DFT results

crystal, space group, system, method, remark, result
Cl6LiNb, R-3, -, LDA, -, harmonic average of the effective mass of holes over crystal directions 1.346 m_e
Cd4SSe3, Pmm2, -, r2SCAN, -, harmonic average of the effective mass of holes over crystal directions 0.280 m_e; G_VRH 15.69 GPa; isotropic Young's modulus in the Voigt–Reuss–Hill (VRH) scheme 42.89 GPa; ν (Hill average) 0.367; polycrystalline longitudinal elastic wave velocity vl 3.736 km/s
C8H18N2Te4, C2/m, at 2 GPa, LDA, -, harmonic average of the effective mass of holes over crystal directions 2.009 m_e
Cl2GaI2Y, P-1, (001)-plane biaxial strain: -1%, rVV10, -, "harmonic average of the effective mass of holes over crystal directions 0.678 m_e; strain-induced change in total energy 0.538 meV per atom; average in-plane normal stress (+ tensile, − compressive) -0.251 GPa"
GaNbO4, I-4m2, -, PBEsol, -, harmonic average of the effective mass of holes over crystal directions 1.234 m_e; G_VRH 47.94 GPa; isotropic Young's modulus in the Voigt–Reuss–Hill (VRH) scheme 132.1 GPa; elastic stiffness c11 329.8 GPa; elastic stiffness c12 137.2 GPa
Al2B4N5Sb, R3, -, N12, doubtful, harmonic average of the effective mass of holes over crystal directions 1.518 m_e
SrCaBiSbO6, R3, -, PBEsol, doubtful, harmonic average of the effective mass of holes over crystal directions 1.564 m_e
KNbO3, P4mm, +1.8% shear strain between [110] and [001], WC, doubtful, harmonic average of the effective mass of holes over crystal directions 1.505 m_e
As3Ge2Mg2P, C2, -, r2SCAN, -, harmonic average of the effective mass of holes over crystal directions 0.227 m_e
F3Li2Rb, I4/mmm, -, r2SCAN, doubtful, harmonic average of the effective mass of holes over crystal directions 2.307 m_e
GeNiO6Y2, R-3, -, r2SCAN, doubtful, harmonic average of the effective mass of holes over crystal directions 1.426 m_e
Be2CdMgSe4, P3m1, -, r2SCAN, -, harmonic average of the effective mass of holes over crystal directions 0.473 m_e; G_VRH 22.84 GPa; isotropic Young's modulus in the Voigt–Reuss–Hill (VRH) scheme 60.84 GPa; elastic stiffness c11 88.77 GPa; elastic stiffness c12 40.29 GPa
Hg3PbTe4, P-43m, -, TASK, -, harmonic average of the effective mass of holes over crystal directions 1.980 m_e
Mg3S2Se, Pm, -, PBEsol, -, harmonic average of the effective mass of holes over crystal directions 0.766 m_e; formation energy referenced to the R3m phases of MgSe and MgS 7.207 meV per atom
BaSrTe2, R3m, -, LDA, -, harmonic average of the effective mass of holes over crystal directions 0.348 m_e
CdZn4S2Se3, R3m, +1.2% biaxial strain in the (0001) plane, PBEsol, -, "harmonic average of the effective mass of holes over crystal directions 0.255 m_e; strain-induced change in total energy 2.161 meV per atom; average in-plane normal stress (+ tensile, − compressive) 1.444 GPa"
C8H7SbO2, P21, -, rVV10, doubtful, harmonic average of the effective mass of holes over crystal directions 4.987 m_e
F6InTl, R-3, -, TASK, doubtful, harmonic average of the effective mass of holes over crystal directions 2.170 m_e
CN2Rb2, C2/m, -, LDA, -, harmonic average of the effective mass of holes over crystal directions 2.388 m_e
SrAl2ZrO6, P4/mmm, -, PBEsol, -, harmonic average of the effective mass of holes over crystal directions 0.776 m_e
AuCs2I, R-3m, -, WC, doubtful, harmonic average of the effective mass of holes over crystal directions 1.757 m_e
MgGa2Se4, P-42m, -, TM, doubtful, harmonic average of the effective mass of holes over crystal directions 0.857 m_e
NaHSe, P21/m, -, r2SCAN, doubtful, harmonic average of the effective mass of holes over crystal directions 0.711 m_e
Be5Cd3S4Se4, P3m1, 4 GPa, r2SCAN+D4, -, harmonic average of the effective mass of holes over crystal directions 0.436 m_e